When Bi2 I1 O4 Tb1 (P4/mmm) is calculated with r2SCAN, the mean Tb on-site force constant is 181 N/m, the mean Bi on-site force constant is 203 N/m, the mean O on-site force constant is 148 N/m and the mean I on-site force constant is 43 N/m.
We ran r²SCAN+rVV10 on Mg2ZnBi2 (Ibam) and found that its mean Mg on-site force constant is 42 N/m, its mean Zn on-site force constant is 57 N/m and its mean Bi on-site force constant is 75 N/m.
We ran r²SCAN+U on F2 Ge1 O4 V2 (Pnma) and found that its mean Ge on-site force constant is 548 N/m, its mean V on-site force constant is 346 N/m, its mean O on-site force constant is 268 N/m and its mean F on-site force constant is 137 N/m.
When Bi1 La1 S3 (P2₁/m) is calculated with r²SCAN+rVV10, the mean La on-site force constant is 113 N/m, the mean Bi on-site force constant is 97 N/m and the mean S on-site force constant is 84 N/m.
When Al1 As2 K2 Na1 (Ibam) is calculated with r²SCAN+rVV10, the mean K on-site force constant is 29 N/m, the mean Na on-site force constant is 48 N/m, the mean Al on-site force constant is 125 N/m and the mean As on-site force constant is 97 N/m.
When Mo2 Se1 Te3 (P3m1) is calculated with r²SCAN+rVV10, the mean Mo on-site force constant is 282 N/m, the mean Te on-site force constant is 167 N/m and the mean Se on-site force constant is 163 N/m.
When Cl15 Co1 Zr6 (Im-3m) is calculated with r2SCAN, the mean Co on-site force constant is 302 N/m, the mean Zr on-site force constant is 213 N/m and the mean Cl on-site force constant is 81 N/m.
We ran r2SCAN on Li4 N2 Sr1 (I4₁/amd) and found that its mean Li on-site force constant is 82 N/m, its mean Sr on-site force constant is 110 N/m and its mean N on-site force constant is 129 N/m.
When Ge2S3 (Pnma) is calculated with r²SCAN+rVV10, the mean Ge on-site force constant is 136 N/m and the mean S on-site force constant is 129 N/m.
When Ba1 Ge4 N7 Y1 (P6₃mc) is calculated with r2SCAN, the mean Ba on-site force constant is 79 N/m, the mean Y on-site force constant is 224 N/m, the mean Ge on-site force constant is 429 N/m and the mean N on-site force constant is 282 N/m.
We ran r²SCAN+rVV10 on Bi3 S2 Te1 (P-3m1) and found that its mean Bi on-site force constant is 88 N/m, its mean Te on-site force constant is 81 N/m and its mean S on-site force constant is 62 N/m.
When juangodoyite Na₂Cu(CO₃)₂ (P2₁/c) is calculated with r2SCAN, the mean Na on-site force constant is 46 N/m, the mean Cu on-site force constant is 248 N/m, the mean C on-site force constant is 886 N/m and the mean O on-site force constant is 396 N/m.
When Fe₂C₂N₃H₃F₅ (C2/c) is calculated with r2SCAN, the mean Fe on-site force constant is 241 N/m, the mean C on-site force constant is 903 N/m, the mean N on-site force constant is 709 N/m, the mean H on-site force constant is 241 N/m and the mean F on-site force constant is 96 N/m.
We ran r2SCAN on Cr1 K1 S4 Sn1 (Pm) and found that its mean K on-site force constant is 29 N/m, its mean Cr on-site force constant is 181 N/m, its mean Sn on-site force constant is 188 N/m and its mean S on-site force constant is 124 N/m.
We ran r2SCAN on Cs1 O8 P2 Sb1 (P-3) and found that its mean Cs on-site force constant is 28 N/m, its mean Sb on-site force constant is 633 N/m, its mean P on-site force constant is 1000 N/m and its mean O on-site force constant is 355 N/m.
We ran r²SCAN+rVV10 on Ge3 Se1 Te2 (P3m1) and found that its mean Ge on-site force constant is 65 N/m, its mean Te on-site force constant is 89 N/m and its mean Se on-site force constant is 63 N/m.
When Gd2 O1 Se2 (Pnma) is calculated with r2SCAN, the mean Gd on-site force constant is 146 N/m, the mean O on-site force constant is 146 N/m and the mean Se on-site force constant is 96 N/m.
When Ge1 N2 Zn1 (P2₁/c) is calculated with r2SCAN, the mean Zn on-site force constant is 166 N/m, the mean Ge on-site force constant is 440 N/m and the mean N on-site force constant is 304 N/m.
We ran r2SCAN on Cu1 Sb3 Zr5 (P6₃/mcm) and found that its mean Zr on-site force constant is 150 N/m, its mean Cu on-site force constant is 84 N/m and its mean Sb on-site force constant is 152 N/m.